Computed values

Crystal & Space group & Functional & Result \\
\hline
AsBi5 & Cm & rVV10 & unit cell volume (Z = 2) 426.0 Å³; volume per atom 35.50 Å³ \\
Al3Mo2 & I4/mmm & r2SCAN meta-GGA & volume of the unit cell 152.6 Å³; number of formula units Z 2 \\
Ag2Cu & Fmmm & r2SCAN meta-GGA & unit cell volume 553.1 Å³; number of formula units Z 12; volume per atom 15.37 Å³ \\
Co2Ge8NiPt & C2/m & DFT (PBEsol) & conventional cell volume 372.0 Å³; number of formula units Z 2; volume per atom 15.50 Å³ \\